Compound; Space group; Theory; Site-resolved spin magnetic moment of Mn [μ_B]
Mn2Al3Si3O11(OH)3; P21/m; DFT (r2SCAN); 4.24